| Crystal | Space group | Case | Functional | Remark | Result |
|---|---|---|---|---|---|
| La0.5Bi1.5Sn2O7 | Fd-3m | random alloy | r2SCAN | The cell didn't keep the structure that is given, since the atoms of one kind of site moved 0.29 Å together, so its values are those of a distorted form | average length of the lanthanum–oxygen bonds in this structure 2.56 Å; average length of the bismuth–oxygen bonds in this structure 2.59 Å |
| Ta0.5Au0.5 | Im-3m | random alloy | r2SCAN | The cell didn't keep the structure that is given, since it was strained by 19%, so its values are those of a distorted form | mean length of the tantalum–tantalum bonds in this structure 2.91 Å; average length of the tantalum–gold bonds in this structure 2.90 Å; mean length of the gold–gold bonds in this structure 2.93 Å |